Calculations on Rb2Pb2Si2O7 (space group P-3m1) with r2SCAN meta-GGA yield an E_hull of 0.0 meV atom⁻¹, a cohesion energy of 5.13 eV atom⁻¹, a crystal density of 5.59 g/cm^3 and a DFT+SOC formation energy of -2.295 eV atom⁻¹.
Calculations on Tl3CrS3 (space group P21/m) with HSE06 hybrid DFT yield a calculated band gap Eg of 0.7 eV.
With r2SCAN meta-GGA, we obtain for NbInSb (space group Fddd) a real part of the dielectric function at 633 nm of 14 and an imaginary part of the relative permittivity at 633 nm of 26.
With DFT (PBEsol), we obtain for a neutral native In interstitial in TlIn4I5 (space group Immm) (30-atom host supercell, chemical potentials taken from the elemental phases) (remark: doubtful: the cells may differ in a second way, such as a distortion that only some of them made, so their differences needn't come from the stated change) an energy of formation of 1.1 eV.
With r2SCANh, we obtain for InTaO3 (space group R3m) a calculated minimum vertical gap between the valence and conduction bands of 1.44 eV, a calculated band gap with SOC of 1.17 eV, a crystal density of 8.59 g/cm^3 and a decomposition energy (negative if stable) of 218 meV atom⁻¹.
With r2SCAN+D3(BJ), we obtain for PtSeSO8 (space group Cm) (ε_biax = +0.8% in the (010) plane) a lowest optical phonon frequency at Γ (imaginary shown as negative) of 75.25 1/cm.
With r2SCAN meta-GGA, we obtain for LaRuPd2Ga4 (space group R-3m) a main component Vzz of the EFG tensor at La of 7.54 ×10²¹ V/m², an asymmetry parameter η of the La EFG tensor of 0.00, an absolute value of the nuclear quadrupole coupling constant of lanthanum of 37.6 MHz, a highest ν_NQR(La) of 8.05 MHz, a main component Vzz of the EFG tensor at Ru of -0.67 ×10²¹ V/m² and an asymmetry parameter η of the Ru EFG tensor of 0.00.
With r2SCAN meta-GGA, we obtain for EuIr2Ge2 (space group I4/mmm) a free-carrier plasma energy without interband screening of 3.80 eV, a smallest principal value of unscreened ħω_p of 3.20 eV, a lowest plasmon energy of 15.35 eV, an opaque-surface solar absorptance α_sol of 50 %, a VLT (10 nm film) of 33 % and a hyperbolic spectral bandwidth Δ(ħω) of 0.00 eV.